DFT results

According to r2SCAN, Hf5Ga3B (P6_3/mcm) has an E_above_hull of 9 meV atom⁻¹, a cohesive energy E_c of 5.78 eV/atom, a DOS at the Fermi level of 0.53 per eV per atom, a Sommerfeld parameter γ from the bare DOS at E_F of 11.16 mJ/(mol K²), a theoretical density of 11.6 g/cm³ and a SOC-corrected formation energy of -0.614 eV/atom.

At the PBEsol+DMFT level, TaMoSe3Te (P3m1) shows a Sommerfeld coefficient γ of 7.296 mJ/(mol K²).